Q: What does r2SCAN+rVV10 give for a self-trapped electron in Cd4TeSeS2 (I-42m) (remark: no self-trapped carrier was found)?
A: The trapping energy E_trap is 0.00 eV.

Q: What does TM give for YFe2Ge2 (I4/mmm)?
A: The calculated band-gap energy is 0.0 eV.
Experiment gives it a band gap of 0 eV (ThCr2Si2 type, a metal, no gap).

Q: What does r2SCAN+U give for KNa2UBr6 (R3)?
A: The mean atoms-in-molecules (AIM) basin volume for K is 22.4 Å3, the mean atoms-in-molecules (AIM) basin volume for Na is 10.0 Å3, the mean atoms-in-molecules (AIM) basin volume for U is 23.4 Å3 and the mean atoms-in-molecules (AIM) basin volume for Br is 44.9 Å3.

Task: estimate the r²SCAN result for Rb2AgHgF6 (Fm-3m).
Answer: highest spin moment in any atom-centred sphere 0.38 Bohr magnetons

Q: What does r²SCAN give for Y3RhPd2InSn2 (Amm2)?
A: The ρλ product along the least favorable axis is 36.6 ×10⁻¹⁶ Ω m².

Task: estimate the r²SCAN result for Ag2Au8Si (Imm2).
Answer: ρλ product along the least favorable axis 36.7 ×10⁻¹⁶ Ω m²

Task: estimate the PBEsol result for Ti2PtNiGe2 (P-4m2) (remark: doubtful).
Answer: static dielectric constant ε_0 26

Q: What does r2SCAN+U+rVV10 give for SrPbMnCl6 (P-31c)?
A: The Mn-site V_zz is -0.069 ×10²¹ V/m², the EFG asymmetry (Mn) is 0.00, the unsigned quadrupole coupling constant (QCC) of Mn is 0.547 MHz, the position of the highest-frequency peak in the manganese NQR spectrum is 0.164 MHz, the Cl-site V_zz is 7.51 ×10²¹ V/m² and the EFG asymmetry (Cl) is 0.75.

Q: What does PBEsol give for the (001) face of Rh2WO6 (P42/mnm) (18.0 Å thick film)?
A: The vacuum work function is 4.4 eV.

Task: estimate the r²SCAN result for α-FeSi2 on β-Ga2O3(001).
Answer: interface energy 1.03 J/m2

Q: What does r2SCAN+rVV10 with HSE06 band edges give for a Na2Te (111)/SrCaSi (100) stack?
A: The VBO (film relative to the substrate) is -2.07 eV and the CBO (film relative to the substrate) is -0.195 eV.

Task: estimate the r²SCAN result for Nb2Fe5SiB2 (P4/mbm).
Answer: volume 11 A^3/atom

Q: What does PET-OMat-S (machine-learned potential) give for rosiaite-type NiSb2O6 (P-31m) (at 1.5 GPa)?
A: The volume is 12 A^3/atom.

Q: What does r2SCAN+rVV10 give for hexagonal zinc indium sulfide (P-3m1)?
A: The NN Zn–S separation is 2.29 Å and the NN In–S separation is 2.38 Å.

Q: What does r²SCAN give for ordered Na0.5Li0.5NbO2 (P-3m1) (calculated at 300 K)?
A: The median free path of the heat carriers is 25 nm, the median v_g (heat carriers) is 4.2 km/s and the median τ_ph (heat carriers) is 5.8 ps.

Q: What does rev-vdW-DF2 give for scandium polonide (P63/mmc) (remark: without LO-TO splitting)?
A: The maximum zone-center phonon frequency (no LO-TO splitting) is 180 1/cm.